Calculated properties

YGe3 in Cmcm, #63 | PBEsol | net magnetic moment 0.00 μB/formula unit
Cu3SnO4 in I4mm, #107 | r2SCAN+D3(BJ) (remark: another spin order may be lower) | net moment per formula unit 1.12 μB
IrRhCoCu in P3m1 | PBEsol (remark: another spin order may be lower) | total moment μ_tot 2.73 μB per formula unit
RbZnP in P63/mmc, #194 | LAK | magnetic moment per formula unit 0.00 μB
K5Ni2F11 in P4mm, #99 | r2SCAN+U | total magnetic moment per formula unit 0.00 μB
Cs2NbSBr5 in I4mm, #107 | HSE06 | magnetic moment 0.00 μB/formula unit
Ti4CO4 in C2/m, #12 | r²SCAN | net moment 0.00 μB/formula unit
KMnP3O9 in P-6c2 | PBE+U | magnetic moment per formula unit 0.00 μB
YMn2PN in Cmcm, #63 | r²SCAN | total spin moment 0.00 μB per formula unit
Pb2MnO4 in P-421c | AM05 (remark: in its own antiferromagnetic order) | total magnetic moment 0.00 μB/formula unit
Cr4Fe in I4/m, #87 | r²SCAN (remark: another spin order may be lower) | total moment μ_tot 2.40 μB per formula unit
magnesium chromite in Cmcm, #63 | r2SCAN+U | magnetic moment per formula unit 0.00 μB
ThSbTe in Immm, #71 | r2SCAN+D4 | total magnetic moment 0.00 μB per formula unit
SrCoMnN2 in Pmmn, #59 | r²SCAN (remark: the magnetic order is undecided) | net magnetic moment 2.2 μB/formula unit
Sc2Fe7 in C2/m, #12 | PBEsol (remark: another spin order may be lower) | total spin moment 13.22 μB/formula unit
NiFe in Pm-3m, #221 | LDA | total magnetic moment 3.31 μB per formula unit
VO2 in Pmc21 | revTPSS (remark: not the ground state) | magnetic moment 0.00 μB/formula unit
K2Fe2V4O13 in C2/m, #12 | r²SCAN | total magnetic moment 0.00 μB per formula unit
Mn3FeP4 in Pm, #6 | r²SCAN | net magnetic moment 0.00 μB per formula unit
lithium selenogallate in P41212, #92 | r2SCAN+rVV10 | magnetic moment 0.00 μB per formula unit
Sr11Bi3N3Te2 in P4mm, #99 | r²SCAN | total magnetization per formula unit 0.00 μB
RuIrZn2 in R-3m, #166 | r²SCAN | total spin moment 0.00 μB per formula unit
Rb2TlPb3F9 in P3c1 | r²SCAN | total magnetic moment 0.00 μB/formula unit
MgPd2Sb in Fm-3m, #225 | PBEsol | magnetic moment 0.00 μB per formula unit